formula, symmetry, system, functional, density of states N(E) averaged over approximately E_F ± 0.2 eV [states/eV per atom], strain energy [meV per atom], stress along the uniaxial loading direction (positive for tension) [GPa]
In3GaTe3Se, Cm, "+1.5% strain along [010], no Poisson relaxation", r2SCAN, 0.395, 1.148, 0.982